Q: What does HSEsol give for rhombohedral TlYS₂ (space group R-3m)?
A: The theoretical bandgap energy is 1.9 eV.

Q: What does PBE+D3(BJ) give for an ultrathin sheet of monoclinic HfVS₄ (space group P2/m) (1-layer)?
A: The energy of cleavage is 0.5 J/m^2.

Q: What does DFT (LDA) give for hexagonal WC (space group P-6m2) (at 5 GPa)?
A: The D(E) averaged from about 0.2 eV below to about 0.2 eV above E_F is 0.148 states/eV per atom, the orientationally averaged unscreened plasma frequency is 3.485 eV, the free-carrier plasma energy in the ab plane is 3.545 eV, the Drude plasma energy ħω_p along the c axis is 3.364 eV, the mean ρ_0 × λ over crystal directions is 23.30 10⁻¹⁶ Ω m² and the ρ_0λ within the basal plane is 22.00 10⁻¹⁶ Ω m².

Q: What does DFT (r2SCAN) give for cubic LuAuIn (space group F-43m)?
A: The modulus of rigidity (G) is 20 GPa and the Young modulus is 55 GPa.

Task: estimate the DFT (r2SCAN) result for LiAl2H (space group P4/nmm).
Answer: ΔH_f -0.1 eV per atom

Q: What does DFT (r2SCAN) give for trigonal Cs₂LuScO₄ (space group P-3m1)?
A: The ρ_calc is 6.73 g/cc, the energy above the lowest-energy combination of other phases is 74 meV/atom and the cohesive energy E_c is 5.43 eV per atom.

Q: What does the study of adsorption in HSE06 (starting from r2SCAN's structures) give for the (01-12) 3R-CuScO₂ surface?
A: The CO adsorption energy (HSE06) is -0.27 eV.

Q: What does DFT-PBE give for trigonal Ti₂TaOs₂Ir (space group P-3m1)?
A: The magnetic moment per atom is 0.0 μB per atom.

Task: estimate the DFT-PBE result for orthorhombic Fe₅Co₂Ge (space group Fmmm).
Answer: ΔH_f -0.1 eV per atom

Task: estimate the r2SCAN+U result for triclinic Ba₈Mn₁₃Pd₃O₄₀ (space group P-1) (remark: the magnetic order is undecided).
Answer: saturation magnetisation μ_0M_s 0.04 T and energy by which FM order is favored over the best competing order -28 meV per magnetic atom

Task: estimate the DFT (r2SCAN) result for Ga3NAs2 (space group I-4m2).
Answer: theoretical bandgap energy 0.0 eV

Task: estimate the DFT-PBE result for tetragonal Hf₂Ir₂Au (space group P4/mbm).
Answer: ρ_calc 16.96 g/cc, energy above the lowest-energy combination of other phases 69 meV/atom, cohesive energy E_c 6.84 eV per atom and total DOS at the Fermi energy 0.59 per eV per atom